First-principles data

According to PBEsol, Al2Li3 (R-3m) has a S at 298.15 K of 112.15 J/(mol K).

At the PET-OMAD-S (machine-learned potential) level, C2PtRb2 (P-3m1) shows a S at 298.15 K of 189.90 J/(mol K).

According to PET-OMAD-S (machine-learned potential), CaCd2Sb2 (P-3m1) has a S at 298.15 K of 226.60 J/(mol K).

According to PBEsol, CNTaTi (P4/mmm) has a S at 298.15 K of 71.72 J/(mol K).

According to PBEsol, hexagonal close-packed Os has a S at 298.15 K of 31.90 J/(mol K). Experiment gives it a standard entropy of 32.6 J/(mol K) (298.15 K).

According to PET-OMAD-S (machine-learned potential), CdS (P6_3mc) has a S at 298.15 K of 73.26 J/(mol K). Experiment gives CdS (wurtzite, P63mc) a standard entropy of 71 J/(mol K) (298 K).

At the PBEsol level, RbBiS2 (R-3m) shows a S at 298.15 K of 162.84 J/(mol K).

At the PET-OMAD-S (machine-learned potential) level, C2GeSi (P-4m2) shows a S at 298.15 K of 46.76 J/(mol K).

At the PET-OMAD-S (machine-learned potential) level, w-BN (at a pressure of 4 GPa) shows a S at 298.15 K of 7.184 J/(mol K). In experiments on BN (phase not stated) at ambient pressure, the standard entropy is 14.8 J/(mol K) (298 K).

At the PBEsol level, γ-CMo (P-6m2) (at a pressure of 10 GPa) shows a S at 298.15 K of 25.04 J/(mol K). Experimentally, CMo (phase not stated) at ambient pressure has a standard entropy of 34.309 J/(mol K) (298 K).

At the PBEsol level, matlockite-type BaClF (at a pressure of 1.5 GPa) shows a S at 298.15 K of 103.26 J/(mol K).

At the PBEsol level, As2B3Sb (I-4m2) shows a S at 298.15 K of 105.78 J/(mol K).

According to PBEsol, HfN2Zr (R-3m) has a S at 298.15 K of 81.88 J/(mol K).

According to PET-OMAD-S (machine-learned potential), BaCu2Se2 (I4/mmm) has a S at 298.15 K of 222.45 J/(mol K).

According to PBEsol, LiYSe2 (R-3m) has a S at 298.15 K of 140.20 J/(mol K).

At the PET-OMAD-S (machine-learned potential) level, Al2AsP (R-3m) shows a S at 298.15 K of 120.36 J/(mol K).

According to PET-OMAD-S (machine-learned potential), AsB2N (P-4m2) has a S at 298.15 K of 47.48 J/(mol K).

According to PET-OMAD-S (machine-learned potential), AsAuBa (P6_3/mmc) has a S at 298.15 K of 141.69 J/(mol K).

At the PBEsol level, CaMg2As2 (P-3m1) shows a S at 298.15 K of 153.95 J/(mol K).

At the PET-OMAD-S (machine-learned potential) level, Hf2TiC3 (P-3m1) shows a S at 298.15 K of 107.76 J/(mol K).

At the PET-OMAD-S (machine-learned potential) level, Al5W (P6_322) shows a S at 298.15 K of 143.40 J/(mol K).

According to PBEsol, Ga2NAs (P-4m2) has a S at 298.15 K of 105.76 J/(mol K).

According to PBEsol, white tin (Sn) (at a pressure of 4.5 GPa) has a S at 298.15 K of 47.58 J/(mol K). When Sn (I41/amd) at ambient pressure is measured, the standard entropy is 51.5 J/(mol K) (298.15 K).

At the PBEsol level, AgAl (P-3m1) shows a S at 298.15 K of 71.04 J/(mol K).

At the PET-OMAD-S (machine-learned potential) level, Bi2CaMg2 (P-3m1) (at a pressure of 4 GPa) shows a S at 298.15 K of 188.60 J/(mol K).

At the PBEsol level, MoTaW2 (P4/mmm) shows a S at 298.15 K of 127.56 J/(mol K).

At the PET-OMAD-S (machine-learned potential) level, AsNaZn (P4/nmm) shows a S at 298.15 K of 112.14 J/(mol K).

According to PET-OMAD-S (machine-learned potential), rutile O2Sn (relaxed from the Pnnm structure) has a S at 298.15 K of 57.03 J/(mol K). In experiments on O2Sn (P42/mnm), the standard entropy is 49.04 J/(mol K) (tetragonal, 298 K).

At the PBEsol level, LiS2Y (R-3m) shows a S at 298.15 K of 113.08 J/(mol K).

According to PET-OMAD-S (machine-learned potential), Lu (P63/mmc) has a S at 298.15 K of 49.26 J/(mol K). When Lu (P63/mmc) is measured, the standard entropy is 51 J/(mol K) (hexagonal, 298 K).

At the PET-OMAD-S (machine-learned potential) level, HgO2Sr (R-3m) shows a S at 298.15 K of 125.20 J/(mol K).

According to PET-OMAD-S (machine-learned potential), ILi (P6_3mc) has a S at 298.15 K of 85.16 J/(mol K). As measured, ILi (cubic, Fm-3m) has a standard entropy of 86.7 J/(mol K) (298 K).